Calculated properties

Task: estimate the a dielectric-dependent hybrid+SOC result for the interface of PbTiO$_{3}$ with YScO$_{3}$, strained to YScO$_{3}$ (001).
Answer: hole barrier from the first layer into the second 1.096 eV, computed first layer's gap 2.460 eV and computed second layer's gap 6.718 eV

Q: What does a dielectric-dependent hybrid+SOC give for the interface of β-(Al$_{0.125}$Ga$_{0.875}$)$_{2}$O$_{3}$ with β-Al$_{0.75}$In$_{0.5}$Ga$_{0.75}$O$_{3}$, strained to β-Ga$_{2}$O$_{3}$ (010) (remark: this method failed a lab check: barrier for holes)?
A: The hole barrier from the first layer into the second is -0.0162 eV.

Task: estimate the a dielectric-dependent hybrid+SOC result for the interface of β-(Al$_{0.125}$Ga$_{0.875}$)$_{2}$O$_{3}$ with β-Al$_{0.25}$In$_{0.25}$Ga$_{1.5}$O$_{3}$, strained to β-Ga$_{2}$O$_{3}$ (010) (remark: this method failed a lab check: barrier for holes).
Answer: hole barrier from the first layer into the second 0.010 eV

Q: What does a dielectric-dependent hybrid+SOC give for the interface of β-(Al$_{0.125}$Ga$_{0.875}$)$_{2}$O$_{3}$ with β-Ga$_{2}$O$_{3}$, strained to β-AlIn$_{0.25}$Ga$_{0.75}$O$_{3}$ (010) (remark: this method failed a lab check: barrier for holes)?
A: The hole barrier from the first layer into the second is 0.031 eV.

Task: estimate the HSE06+SOC result for the interface of AlPSb (Sb fraction 0.9375) with CdSSe (Se fraction 0.5625), strained to GaSb (110).
Answer: hole barrier from the first layer into the second 1.327 eV, computed first layer's gap 1.468 eV and computed second layer's gap 1.520 eV

Q: What does a dielectric-dependent hybrid+SOC give for the interface of β-(Al0.25Ga0.75)2O3 with β-AlIn0.25Ga0.75O3, strained to β-(Al0.25Ga0.75)2O3 (001) (remark: this method failed a lab check: barrier for holes)?
A: The hole barrier from the first layer into the second is 0.133 eV.

Q: What does HSE06+SOC give for the interface of GaSb with Hg$_{0.125}$Cd$_{0.8125}$Mg$_{0.0625}$Se, strained to GaSb (110)?
A: The hole barrier from the first layer into the second is 1.38 eV, the computed first layer's gap is 0.593 eV and the computed second layer's gap is 1.24 eV.

Q: What does a dielectric-dependent hybrid+SOC give for La0.5Y0.5GaO3/NaNbO3 on NaNbO3(001)?
A: The hole barrier from the first layer into the second is 0.031 eV, the computed first layer's gap is 5.999 eV and the computed second layer's gap is 3.531 eV.